DFT results

compound & symmetry & theory & electron drift velocity under an applied field of 100 kV/cm [10⁷ cm/s] \\
\hline
Zn2Si2As3P & C2 & ensemble Monte Carlo (on r2SCAN's valleys corrected by HSE06) & 0.87 \\